Computed values

At the r2SCAN meta-GGA level, Cu2Al3 (P-3m1) shows a resistivity at 300 K (a) of 6.2 μΩ cm and a resistivity at 300 K (c) of 7.6 μΩ cm.
At the r2SCAN meta-GGA level, MgZn2-type BaMg2 shows a resistivity at 300 K (a) of 43 μΩ cm and a resistivity at 300 K (c) of 130 μΩ cm.
According to r2SCAN meta-GGA, Y3ZrRh4 (P4/mmm) has a resistivity at 300 K (a) of 17 μΩ cm and a resistivity at 300 K (c) of 13 μΩ cm.
According to r2SCAN meta-GGA, ZnAl (R-3m) has a resistivity at 300 K (a) of 4.5 μΩ cm and a resistivity at 300 K (c) of 3.8 μΩ cm.
According to r2SCAN meta-GGA, TmAl (Pbcm) has a resistivity at 300 K (a) of 120 μΩ cm, a resistivity at 300 K (b) of 85 μΩ cm and a resistivity at 300 K (c) of 44 μΩ cm.
At the r2SCAN meta-GGA level, Sc5Ni4Ga (P4/mmm) shows a resistivity at 300 K (a) of 14 μΩ cm and a resistivity at 300 K (c) of 26 μΩ cm.
At the r2SCAN meta-GGA level, YCu4Al8 (I4/mmm) shows a resistivity at 300 K (a) of 14 μΩ cm and a resistivity at 300 K (c) of 13 μΩ cm.